InAu<sub>2</sub>Mg<sub>3</sub>La<sub>3</sub> (No. 189)
functional: r²SCAN
cell volume V (9 atoms): 235.0 Å³

N3SO2F (Cc)
functional: HSE06+D3(BJ)
unit cell volume: 409.1 Å³
number of atoms in the cell: 28

Sr4OCl6 (P63mc)
functional: r2SCAN+rVV10
unit cell volume (Z = 2): 552.4 Å³

Rh<sub>4</sub>La<sub>2</sub>SrGe<sub>3</sub> (No. 115)
functional: r²SCAN
volume of the unit cell: 203.2 Å³
number of atoms in the cell: 10
volume per atom: 20.32 Å³

NaAgF2 (C2/m)
functional: PBEsol
unit-cell volume (8 atoms): 120.5 Å³

MoCrC<sub>2</sub> (No. 166)
functional: PBE
unit cell volume (hexagonal axes): 115.3 Å³
number of formula units Z: 3

ScFe8In4 (I4/mmm)
functional: r²SCAN
cell volume V (Z = 2): 411.3 Å³

EuCO2Cl (C2/m)
functional: r²SCAN
unit-cell volume: 310.8 Å³
number of atoms in the cell: 20
volume per atom: 15.54 Å³

Li<sub>4</sub>OI<sub>2</sub> (No. 139)
functional: PBE
cell volume: 282.8 Å³
number of atoms in the cell: 14

BiLiO<sub>3</sub> (No. 167)
functional: MACE-MPA-0 (machine-learned potential)
volume of the unit cell (hexagonal axes, 30 atoms): 374.9 Å³
volume per atom: 12.50 Å³

MgCoO3 (P-1)
functional: r2SCAN+U
cell volume V (Z = 2): 93.70 Å³

Au<sub>5</sub>PtCoFe (No. 25)
functional: PET-OMat-S (machine-learned potential)
volume of the unit cell: 129.6 Å³
number of formula units Z: 1

Mg<sub>3</sub>Ca<sub>3</sub>Sb<sub>4</sub> (No. 166)
functional: r²SCAN
unit cell volume (hexagonal axes): 1748 Å³
number of atoms in the cell: 60

Fe5Ni3 (I4/mmm)
functional: r²SCAN
cell volume V (16 atoms): 184.4 Å³

Cs2ZrCl6 (P-3m1)
functional: LDA
unit cell volume (9 atoms): 244.7 Å³
volume per atom: 27.18 Å³

HgPbSeTe (No. 156)
functional: PBEsol
conventional cell volume (8 atoms): 291.0 Å³

Zn<sub>6</sub>AgCu<sub>5</sub>Sr<sub>6</sub> (No. 174)
functional: PET-OMat-S (machine-learned potential)
unit-cell volume: 417.1 Å³
number of formula units Z: 1
volume per atom: 23.17 Å³

TaPbSe<sub>2</sub> (No. 187)
functional: PBE0
conventional cell volume: 96.80 Å³
number of formula units Z: 1

Hf5Os4Co (P4/mmm)
functional: HSE06
unit cell volume: 167.8 Å³
number of formula units Z: 1

In₂AlGaS₄ (C2, #5)
functional: PBEsol
volume of the conventional unit cell: 370.2 Å³
number of atoms in the cell: 16

MoNb<sub>4</sub>Sb<sub>2</sub>Te<sub>2</sub> (No. 12)
functional: r2SCAN+rVV10
conventional cell volume (Z = 2): 383.9 Å³

sulvanite Cu3VS4 (P-43m)
functional: AM05
unit cell volume: 152.6 Å³
number of formula units Z: 1

Mn2PtGe (P4/mmm)
functional: r²SCAN
conventional cell volume (Z = 1): 59.60 Å³

CsSrAs (P4/nmm)
functional: r²SCAN
unit cell volume: 250.0 Å³
number of atoms in the cell: 6
volume per atom: 41.66 Å³

WO<sub>3</sub> (No. 221)
functional: r²SCAN
unit cell volume: 54.72 Å³
number of atoms in the cell: 4

AgRu<sub>3</sub>Nb<sub>2</sub> (No. 166)
functional: PET-OMat-S (machine-learned potential)
volume of the conventional unit cell (hexagonal axes): 290.5 Å³
number of formula units Z: 3

SnZrSr<sub>2</sub>O<sub>6</sub> (No. 87)
functional: SevenNet-0 (machine-learned potential)
unit-cell volume: 281.6 Å³
number of atoms in the cell: 20

Cu<sub>2</sub>B<sub>2</sub>S<sub>3</sub>Se (No. 1)
functional: HSE06
cell volume: 236.7 Å³
number of atoms in the cell: 16
volume per atom: 14.79 Å³

Al<sub>2</sub>K<sub>2</sub>As<sub>2</sub>O<sub>7</sub> (No. 166)
functional: r²SCAN
unit cell volume (hexagonal axes): 650.9 Å³
number of formula units Z: 3

Ru<sub>4</sub>Y<sub>5</sub>Si<sub>14</sub> (No. 14)
functional: r²SCAN
unit cell volume: 801.8 Å³
number of formula units Z: 2
volume per atom: 17.43 Å³

Ni
functional: r²SCAN
unit cell volume (4 atoms): 42.16 Å³
volume per atom: 10.54 Å³

InSb<sub>2</sub>S<sub>4</sub>Cl (No. 12)
functional: rev-vdW-DF2
unit cell volume (32 atoms): 779.5 Å³